Computed values

tetragonal Ti2NbAl5 in I4/mmm, shear strain of +4.5% between the [100] and [001] directions
functional: DFT-r2SCAN
mean distance to the nearest neighbour: 2.735 Å
shortest distance from Al to its first shell of neighbours: 2.704 Å
longest distance from Al to its first shell of neighbours: 2.944 Å

La3FeBi in R3m, +2% biaxial strain in the (0001) plane, other dimensions held
functional: DFT-r2SCAN
mean distance to the nearest neighbour: 2.742 Å
shortest distance from Bi to its first shell of neighbours: 3.748 Å
longest distance from Bi to its first shell of neighbours: 3.793 Å

orthorhombic Mn2Ir5Rh5 in Pmmm, shear strain of +3% between the [010] and [100] directions
functional: DFT-PBEsol
mean distance to the nearest neighbour: 2.635 Å
shortest distance from Mn to its first shell of neighbours: 2.635 Å
longest distance from Mn to its first shell of neighbours: 2.715 Å

hexagonal niobium disulfide in P-6m2, 2D sheet, 2-layer stack
functional: r²SCAN+D3(BJ)
mean distance to the nearest neighbour: 2.472 Å
height between the outermost atoms: 9.092 Å
mean spacing of the layers: 5.983 Å